{"compound": "Cu5SnSb", "space_group": "P4/mmm", "method": "r²SCAN", "unit cell volume [Å³]": 109.4, "number of formula units Z": 1}
{"compound": "HfSn2GeO8", "space_group": "No. 47", "method": "MACE-MPA-0 (machine-learned potential)", "unit cell volume (Z = 1) [Å³]": 143.7}
{"compound": "PuGa2", "space_group": "No. 191", "method": "LDA", "remark": "doubtful: it relaxed to a cell whose proportions differ from the given one's by over 8%", "unit cell volume (3 atoms) [Å³]": 53.80, "volume per atom [Å³]": 17.93}
{"compound": "wurtzite ZnS", "space_group": "No. 186", "method": "PET-OMat-S (machine-learned potential)", "unit cell volume (4 atoms) [Å³]": 80.91}
{"compound": "PdPtCuAl", "space_group": "No. 69", "method": "LDA", "unit cell volume [Å³]": 420.7, "number of atoms in the cell": 32}
{"compound": "LaMg6Zn2", "space_group": "No. 123", "method": "r²SCAN", "unit cell volume [Å³]": 203.8, "number of formula units Z": 1, "volume per atom [Å³]": 22.65}
{"compound": "PtCu3", "space_group": "No. 12", "method": "r²SCAN", "unit cell volume [Å³]": 100.9, "number of atoms in the cell": 8}
{"compound": "K3SeF", "space_group": "No. 221", "method": "PBEsol+D3(BJ)", "unit cell volume [Å³]": 122.5, "number of formula units Z": 1, "volume per atom [Å³]": 24.49}
{"compound": "ordered Rb1.75Li0.25Pb2O3", "space_group": "No. 1", "method": "r²SCAN", "unit cell volume (28 atoms) [Å³]": 675.9}
{"compound": "Ag4CaSb2", "space_group": "No. 166", "method": "PET-OMat-S (machine-learned potential)", "unit cell volume (hexagonal axes, 21 atoms) [Å³]": 477.7, "volume per atom [Å³]": 22.75}
{"compound": "Sc2Pd3Sn2", "space_group": "No. 160", "method": "HSE06", "unit cell volume (hexagonal axes) [Å³]": 402.8, "number of formula units Z": 3}
{"compound": "Sc7IrMo8O32", "space_group": "No. 3", "method": "r2SCAN+U", "unit cell volume [Å³]": 548.2, "number of formula units Z": 1}
{"compound": "FeGa3", "space_group": "No. 136", "method": "PBE", "unit cell volume (Z = 4) [Å³]": 259.6, "volume per atom [Å³]": 16.23}
{"compound": "NiPt2Te2", "space_group": "No. 72", "method": "r2SCAN+rVV10", "unit cell volume [Å³]": 366.6, "number of atoms in the cell": 20}
{"compound": "orthorhombic OsB2", "space_group": "No. 59", "method": "PET-OMat-S (machine-learned potential)", "unit cell volume [Å³]": 55.76, "number of atoms in the cell": 6}
{"compound": "CeAsSb", "space_group": "No. 129", "method": "PBEsol", "unit cell volume [Å³]": 146.6, "number of atoms in the cell": 6}
{"compound": "Sn2SiGeO8", "space_group": "No. 51", "method": "PBEsol", "unit cell volume [Å³]": 248.8, "number of formula units Z": 2}
{"compound": "Sr2LaTaO6", "space_group": "No. 148", "method": "LDA", "unit cell volume (hexagonal axes) [Å³]": 440.2, "number of formula units Z": 3, "volume per atom [Å³]": 14.67}
{"compound": "Pb2SnSeTe2", "space_group": "No. 8", "method": "PBEsol", "unit cell volume (Z = 4) [Å³]": 742.6}
{"compound": "Li2MnSnSe4", "space_group": "No. 7", "method": "r²SCAN", "unit cell volume [Å³]": 410.4, "number of atoms in the cell": 16}
{"compound": "Sc4CSeS2", "space_group": "No. 2", "method": "HSE06", "unit cell volume (Z = 2) [Å³]": 271.6}
{"compound": "CsRbCaH4", "space_group": "No. 63", "method": "PBEsol", "unit cell volume (28 atoms) [Å³]": 600.9}
{"compound": "V6CoGa", "space_group": "No. 123", "method": "r²SCAN", "unit cell volume [Å³]": 105.3, "number of atoms in the cell": 8}
{"compound": "hcp Fe", "method": "PBEsol", "unit cell volume [Å³]": 19.63, "number of atoms in the cell": 2, "volume per atom [Å³]": 9.813}
{"compound": "GeSb2S4", "space_group": "No. 160", "method": "rev-vdW-DF2", "unit cell volume (hexagonal axes, Z = 3) [Å³]": 488.5}
{"compound": "KMgSb", "space_group": "No. 129", "method": "HSEsol", "unit cell volume [Å³]": 186.8, "number of atoms in the cell": 6}
{"compound": "HfTiWC2", "space_group": "No. 160", "method": "N12", "unit cell volume (hexagonal axes, Z = 3) [Å³]": 181.6}
{"compound": "La2AsTe", "space_group": "No. 166", "method": "HSE06", "unit cell volume (hexagonal axes, Z = 3) [Å³]": 378.4, "volume per atom [Å³]": 31.53}
{"compound": "Cu2ZnGe2", "space_group": "Cmmm", "method": "r²SCAN", "unit cell volume [Å³]": 327.0, "number of atoms in the cell": 20}
{"compound": "Mg4SnB2", "space_group": "No. 139", "method": "r²SCAN", "unit cell volume (Z = 2) [Å³]": 286.3}
{"compound": "BaSr3NiO5", "space_group": "No. 160", "method": "r2SCAN+U", "unit cell volume (hexagonal axes) [Å³]": 477.0, "number of atoms in the cell": 30}
{"compound": "Nb4W2Mo3", "space_group": "No. 164", "method": "MACE-MPA-0 (machine-learned potential)", "unit cell volume [Å³]": 151.4, "number of formula units Z": 1}